Calculations on SrEuIr4Ge4 (Cmmm) with DFT-r2SCAN yield a unit cell volume (Z = 2) of 373.6 Å³ and a volume per atom of 18.68 Å³.
Calculations on FeTi(BO3)2 (P-3, no. 147) with r2SCAN+U yield a unit cell volume of 110.5 Å³ and a number of atoms in the cell of 10.
With DFT-r2SCAN, we obtain for Y10Pb3Sn3 (P-62m, no. 189) a unit cell volume (Z = 1) of 464.3 Å³ and a volume per atom of 29.02 Å³.
With r2SCAN+SOC, we obtain for thallium monochloride (Fm-3m, no. 225) a conventional cell volume (8 atoms) of 264.5 Å³.
Calculations on W8Pt (I4/mmm) with EAM (force field) yield a unit cell volume of 287.6 Å³, a number of formula units Z of 2 and a volume per atom of 15.98 Å³.
Calculations on NbS2 (P-6m2) with DFT (LDA) yield a cell volume V (Z = 4) of 212.2 Å³.
Calculations on Li2BiNbS6 (R-3, no. 148) with PET-OMat-S (machine-learned potential) yield a unit-cell volume (hexagonal axes, 30 atoms) of 645.7 Å³.
Calculations on 2H-BaMnO3 (P63/mmc) with MACE-MPA-0 (machine-learned potential) (remark: not the ground state) yield a conventional cell volume of 144.4 Å³, a number of formula units Z of 2 and a volume per atom of 14.44 Å³.